First-principles data

compound & space group & theory & result \\
\hline
GaCu$_{3}$ & #225 & DFT (LDA) & volume of the conventional unit cell (16 atoms) 186.8 Å³ \\
CuCr$_{2}$MnN & #123 & MACE-MPA-0 (machine-learned potential) & volume of the conventional unit cell 54.57 Å³; number of formula units Z 1 \\